Formula & Space group & Method & Result \\
\hline
Cs$_{4}$La$_{3}$BiS$_{8}$ & R$\bar{3}$m, rhombohedral & r2SCAN+rVV10 & Cs 5p orbital occupancy per atom 6.0; centroid of the occupied Cs 5p PDOS (E$_{VBM}$ = 0) -7.80 eV; La 5d orbital occupancy per atom 1.7; La 4f orbital occupancy per atom 0.2; centroid of the occupied La 4f PDOS (E$_{VBM}$ = 0) -0.70 eV; Bi 6s orbital occupancy per atom 2.0 \\
ScTi2Pd2In3 & Amm2 & DFT-r2SCAN & Sc 3d orbital occupancy per atom 1.8; scandium 3d band centre (filled states only, Fermi level at zero) -2.19 eV; Ti 3d orbital occupancy per atom 2.8; titanium 3d band centre (filled states only, Fermi level at zero) -1.59 eV; Pd 4d orbital occupancy per atom 9.2; palladium 4d band centre (filled states only, Fermi level at zero) -3.77 eV \\
Nb$_{12}$In$_{3}$Al & Pmmm, orthorhombic & DFT-r2SCAN & Al 3p orbital occupancy per atom 2.2; aluminum 3p band centre (filled states only, Fermi level at zero) -2.54 eV \\
C$_{14}$H$_{10}$Br$_{2}$Cu$_{2}$N$_{4}$ & P2$_{1}$/c, monoclinic & r2SCAN+rVV10 & H 1s orbital occupancy per atom 0.7; centroid of the occupied H 1s PDOS (E$_{VBM}$ = 0) -7.21 eV; Br 4p orbital occupancy per atom 5.7; centroid of the occupied Br 4p PDOS (E$_{VBM}$ = 0) -2.44 eV \\
Ba$_{2}$YCrO$_{6}$ & Fm$\bar{3}$m, cubic & r2SCAN+U & O 2p orbital occupancy per atom 5.0; centroid of the occupied O 2p PDOS (E$_{VBM}$ = 0) -2.23 eV \\
V6RuIr5 & Cmmm & DFT-r2SCAN & V 3d orbital occupancy per atom 3.8; vanadium 3d band centre (filled states only, Fermi level at zero) -2.27 eV; Ru 4d orbital occupancy per atom 7.3; ruthenium 4d band centre (filled states only, Fermi level at zero) -2.82 eV; Ir 5d orbital occupancy per atom 7.9; iridium 5d band centre (filled states only, Fermi level at zero) -3.59 eV \\
Sr$_{2}$YNbO$_{6}$ & P2$_{1}$/c, monoclinic & DFT-r2SCAN & Y 4d orbital occupancy per atom 1.2; centroid of the occupied Y 4d PDOS (E$_{VBM}$ = 0) -2.11 eV; Nb 4d orbital occupancy per atom 2.5; centroid of the occupied Nb 4d PDOS (E$_{VBM}$ = 0) -3.09 eV; O 2p orbital occupancy per atom 5.0; centroid of the occupied O 2p PDOS (E$_{VBM}$ = 0) -1.49 eV \\
Y$_{3}$Au$_{2}$Sn$_{4}$ & C2/m, monoclinic & DFT-r2SCAN & Y 4d orbital occupancy per atom 2.1; yttrium 4d band centre (filled states only, Fermi level at zero) -2.34 eV; Au 5d orbital occupancy per atom 9.6; gold 5d band centre (filled states only, Fermi level at zero) -5.18 eV; Sn 5s orbital occupancy per atom 1.4; tin 5s band centre (filled states only, Fermi level at zero) -7.94 eV \\
C$_{8}$H$_{16}$N$_{2}$O$_{6}$Zn & P2$_{1}$/c, monoclinic & r2SCAN+rVV10 & N 2p orbital occupancy per atom 3.5; centroid of the occupied N 2p PDOS (E$_{VBM}$ = 0) -4.23 eV; H 1s orbital occupancy per atom 0.6; centroid of the occupied H 1s PDOS (E$_{VBM}$ = 0) -5.54 eV; Zn 3d orbital occupancy per atom 10; centroid of the occupied Zn 3d PDOS (E$_{VBM}$ = 0) -4.12 eV \\
Y$_{2}$Au$_{2}$Al$_{3}$ & C2/m, monoclinic & DFT-r2SCAN & Y 4d orbital occupancy per atom 2.1; yttrium 4d band centre (filled states only, Fermi level at zero) -2.23 eV; Au 5d orbital occupancy per atom 9.5; gold 5d band centre (filled states only, Fermi level at zero) -5.56 eV; Al 3p orbital occupancy per atom 2.4; aluminum 3p band centre (filled states only, Fermi level at zero) -3.11 eV \\
Ba$_{2}$CoRuO$_{6}$ & I4/mmm, tetragonal & r2SCAN+U & Ba 5p orbital occupancy per atom 5.9; barium 5p band centre (filled states only, Fermi level at zero) -10.81 eV; Co 3d orbital occupancy per atom 7.0; cobalt 3d band centre (filled states only, Fermi level at zero) -3.79 eV; Ru 4d orbital occupancy per atom 5.6; ruthenium 4d band centre (filled states only, Fermi level at zero) -4.52 eV \\
La$_{4}$SbPSe$_{2}$ & P2/m, monoclinic & r2SCAN+rVV10 & La 5d orbital occupancy per atom 2.0; La 4f orbital occupancy per atom 0.2; lanthanum 4f band centre (filled states only, Fermi level at zero) -2.22 eV; Sb 5s orbital occupancy per atom 1.4; antimony 5s band centre (filled states only, Fermi level at zero) -9.23 eV; Sb 5p orbital occupancy per atom 3.6 \\
tetragonal KSbF$_{6}$ & P4$_{2}$/mcm, tetragonal & DFT-r2SCAN & K 3p orbital occupancy per atom 6.0; centroid of the occupied K 3p PDOS (E$_{VBM}$ = 0) -8.46 eV; Sb 5s orbital occupancy per atom 0.6; centroid of the occupied Sb 5s PDOS (E$_{VBM}$ = 0) -6.41 eV; Sb 5p orbital occupancy per atom 0.8; centroid of the occupied Sb 5p PDOS (E$_{VBM}$ = 0) -3.36 eV \\
K7CaLu2B15O30 & R32 & DFT-r2SCAN & B 2p orbital occupancy per atom 1.1; centroid of the occupied B 2p PDOS (E$_{VBM}$ = 0) -4.68 eV; O 2p orbital occupancy per atom 5.0; centroid of the occupied O 2p PDOS (E$_{VBM}$ = 0) -2.66 eV \\
C$_{11}$H$_{12}$N$_{2}$O$_{9}$ & P$\bar{1}$, triclinic & r2SCAN+rVV10 & N 2p orbital occupancy per atom 1.8; centroid of the occupied N 2p PDOS (E$_{VBM}$ = 0) -7.99 eV \\
CaCuAg & P2$_{1}$/c, monoclinic & DFT-r2SCAN & Cu 3d orbital occupancy per atom 9.9; copper 3d band centre (filled states only, Fermi level at zero) -2.87 eV; Ag 4d orbital occupancy per atom 9.9; silver 4d band centre (filled states only, Fermi level at zero) -5.14 eV \\
ScPdCuIn & F$\bar{4}$3m, cubic & DFT-r2SCAN & Sc 3d orbital occupancy per atom 1.8; scandium 3d band centre (filled states only, Fermi level at zero) -2.26 eV; Pd 4d orbital occupancy per atom 9.3; palladium 4d band centre (filled states only, Fermi level at zero) -3.43 eV; Cu 3d orbital occupancy per atom 9.7; copper 3d band centre (filled states only, Fermi level at zero) -3.22 eV \\
Ta$_{2}$Mo$_{2}$C$_{3}$ & C2/m, monoclinic & DFT-r2SCAN & Ta 5d orbital occupancy per atom 3.7; Mo 4d orbital occupancy per atom 5.1; molybdenum 4d band centre (filled states only, Fermi level at zero) -3.70 eV; C 2p orbital occupancy per atom 3.3; carbon 2p band centre (filled states only, Fermi level at zero) -5.43 eV \\
NbCo$_{2}$Ni & R$\bar{3}$m, rhombohedral & DFT-r2SCAN & Nb 4d orbital occupancy per atom 4.4; niobium 4d band centre (filled states only, Fermi level at zero) -3.32 eV; Co 3d orbital occupancy per atom 7.9; cobalt 3d band centre (filled states only, Fermi level at zero) -2.14 eV; Ni 3d orbital occupancy per atom 8.8; nickel 3d band centre (filled states only, Fermi level at zero) -2.37 eV \\
ScNb$_{6}$Sn$_{5}$ & R$\bar{3}$m, rhombohedral & DFT-r2SCAN & Sn 5p orbital occupancy per atom 2.8; tin 5p band centre (filled states only, Fermi level at zero) -2.89 eV \\
Ba2PtZrO6 & Fm-3m & DFT-r2SCAN & O 2p orbital occupancy per atom 5.1; centroid of the occupied O 2p PDOS (E$_{VBM}$ = 0) -2.88 eV \\
Zr$_{4}$Ge$_{2}$CN & P$\bar{3}$m1, trigonal & DFT-r2SCAN & Zr 4d orbital occupancy per atom 2.9; zirconium 4d band centre (filled states only, Fermi level at zero) -2.97 eV; Ge 4s orbital occupancy per atom 1.5; germanium 4s band centre (filled states only, Fermi level at zero) -8.75 eV; Ge 4p orbital occupancy per atom 2.8; germanium 4p band centre (filled states only, Fermi level at zero) -2.86 eV \\
Li$_{4}$GeRuO$_{6}$ & C2, monoclinic & DFT-r2SCAN & O 2p orbital occupancy per atom 5.1; centroid of the occupied O 2p PDOS (E$_{VBM}$ = 0) -4.36 eV \\
CsCl-type ScPd & - & DFT-r2SCAN & Sc 3d orbital occupancy per atom 1.7; scandium 3d band centre (filled states only, Fermi level at zero) -2.46 eV; Pd 4d orbital occupancy per atom 9.3; palladium 4d band centre (filled states only, Fermi level at zero) -3.73 eV \\
AgGaP$_{2}$Se$_{6}$ & Pbca, orthorhombic & r2SCAN+rVV10 & Ag 4d orbital occupancy per atom 9.8; centroid of the occupied Ag 4d PDOS (E$_{VBM}$ = 0) -3.24 eV; Ga 4s orbital occupancy per atom 1.1; centroid of the occupied Ga 4s PDOS (E$_{VBM}$ = 0) -7.52 eV; Ga 4p orbital occupancy per atom 1.7; P 3p orbital occupancy per atom 3.0 \\
AgGaP$_{2}$O$_{7}$ & P2$_{1}$/c, monoclinic & DFT-r2SCAN & Ag 4d orbital occupancy per atom 10; centroid of the occupied Ag 4d PDOS (E$_{VBM}$ = 0) -0.77 eV; Ga 4s orbital occupancy per atom 0.5; centroid of the occupied Ga 4s PDOS (E$_{VBM}$ = 0) -8.23 eV; Ga 4p orbital occupancy per atom 0.8; centroid of the occupied Ga 4p PDOS (E$_{VBM}$ = 0) -6.01 eV \\
Tm$_{3}$Ru & Pnma, orthorhombic & DFT-r2SCAN & Tm 5d orbital occupancy per atom 2.0; thulium 5d band centre (filled states only, Fermi level at zero) -1.80 eV; Ru 4d orbital occupancy per atom 7.6; ruthenium 4d band centre (filled states only, Fermi level at zero) -2.21 eV \\
PdAuF$_{4}$ & C2/c, monoclinic & DFT-r2SCAN & Pd 4d orbital occupancy per atom 8.0; palladium 4d band centre (filled states only, Fermi level at zero) -3.17 eV; Au 5d orbital occupancy per atom 9.4; gold 5d band centre (filled states only, Fermi level at zero) -2.93 eV; F 2p orbital occupancy per atom 5.6; fluorine 2p band centre (filled states only, Fermi level at zero) -4.74 eV \\
fluorite PuO$_{2}$ & - & r2SCAN+U & Pu 6d orbital occupancy per atom 1.3; centroid of the occupied Pu 6d PDOS (E$_{VBM}$ = 0) -3.54 eV; Pu 5f orbital occupancy per atom 4.7; centroid of the occupied Pu 5f PDOS (E$_{VBM}$ = 0) -1.21 eV; O 2p orbital occupancy per atom 4.7; centroid of the occupied O 2p PDOS (E$_{VBM}$ = 0) -2.59 eV \\
La$_{2}$Ir$_{2}$Al & Cmce, orthorhombic & DFT-r2SCAN & Al 3p orbital occupancy per atom 2.0; aluminum 3p band centre (filled states only, Fermi level at zero) -3.01 eV \\
C$_{8}$H$_{6}$O$_{2}$ & P2$_{1}$/c, monoclinic & r2SCAN+rVV10 & C 2p orbital occupancy per atom 2.7; centroid of the occupied C 2p PDOS (E$_{VBM}$ = 0) -4.84 eV; H 1s orbital occupancy per atom 0.7; centroid of the occupied H 1s PDOS (E$_{VBM}$ = 0) -5.73 eV; O 2p orbital occupancy per atom 4.6; centroid of the occupied O 2p PDOS (E$_{VBM}$ = 0) -3.26 eV \\
YRh$_{5}$As$_{2}$ & Immm, orthorhombic & DFT-r2SCAN & Y 4d orbital occupancy per atom 1.9; yttrium 4d band centre (filled states only, Fermi level at zero) -2.55 eV; Rh 4d orbital occupancy per atom 8.2; rhodium 4d band centre (filled states only, Fermi level at zero) -2.56 eV; As 4s orbital occupancy per atom 1.5; arsenic 4s band centre (filled states only, Fermi level at zero) -12.51 eV \\